Computed values

According to PET-OMat-S (machine-learned potential), monoclinic Au₂Ag₂Ga in C2/c, monoclinic has a conventional cell volume of 353.9 Å³ and a number of formula units Z of 4.
At the r²SCAN level, orthorhombic Cu₂Mg₁₁O₁₃ in Immm, orthorhombic shows a conventional cell volume (Z = 2) of 480.5 Å³ and a volume per atom of 9.240 Å³.
At the PET-OMat-S (machine-learned potential) level, tetragonal Mg₂ScCu in P4mm, tetragonal shows a conventional cell volume of 79.19 Å³ and a number of formula units Z of 1.
At the PBE level, Hf3Ti6Fe4As in P63/mmc shows a conventional cell volume of 453.6 Å³ and a number of formula units Z of 2.
At the r²SCAN level, Rb5AgO2S in P4/mmm shows a conventional cell volume of 286.3 Å³ and a number of formula units Z of 1.
At the optB88-vdW level, monoclinic Cs₄SiGeS₆ in Cm, monoclinic shows a conventional cell volume (24 atoms) of 802.9 Å³ and a volume per atom of 33.45 Å³.
According to r²SCAN+U, orthorhombic MoO₃ in Ama2, orthorhombic has a conventional cell volume (Z = 4) of 254.2 Å³.
According to HSE06, cubic Sn₇C in P-43m, cubic has a conventional cell volume of 235.4 Å³ and a number of formula units Z of 1.
At the r²SCAN level, tetragonal VCo₃Al₂ in P4/mmm, tetragonal shows a conventional cell volume of 69.73 Å³ and a number of formula units Z of 1.
At the HSE06+D3 level, monoclinic Ba₂Cu₂ZrS₅ in C2/m, monoclinic shows a conventional cell volume of 422.6 Å³, a number of formula units Z of 2 and a volume per atom of 21.13 Å³.
At the r²SCAN+rVV10 level, fluorite-type PtAl₂ shows a conventional cell volume (12 atoms) of 204.1 Å³.
At the r²SCAN level, Nb3VBe4B4 in P-6m2 shows a conventional cell volume of 116.6 Å³, a number of atoms in the cell of 12 and a volume per atom of 9.720 Å³.
According to PBEsol, 3R-ZrCl₂ has a conventional cell volume (hexagonal axes) of 202.0 Å³ and a number of formula units Z of 3.
According to r²SCAN+U, trirutile Ta₂VO₆ has a conventional cell volume of 209.0 Å³ and a number of formula units Z of 2.
According to r²SCAN, rhombohedral TiTaN₂ in R-3m, rhombohedral has a conventional cell volume (hexagonal axes, Z = 3) of 120.9 Å³ and a volume per atom of 10.08 Å³.
According to r²SCAN, triclinic LiAgGeO₂ in P1, triclinic has a conventional cell volume of 845.2 Å³ and a number of formula units Z of 15.